Within HSE06, NaAgCl2 (space group R-3m) is found to have a calculated minimum direct band gap of 4.22 eV and a calculated band gap with SOC of 4.06 eV. Within HSE06, Bi8In3IrTa3SbO28 (space group P1) is found to have a calculated minimum direct band gap of 2.40 eV, a calculated band gap with SOC of 1.84 eV, a mass density of 8.82 g/cm³ and an energy relative to competing phases of 21 meV/atom. C12H8Cl2N4Pd (space group P21/c) was studied in HSE06, where its calculated minimum direct band gap equals 2.89 eV and its calculated band gap with SOC equals 2.86 eV. Pb2HgI4 (space group R-3m) was studied in HSE06, where its calculated minimum direct band gap equals 2.48 eV, its calculated band gap with SOC equals 1.70 eV and its calculated direct band gap with SOC equals 1.70 eV.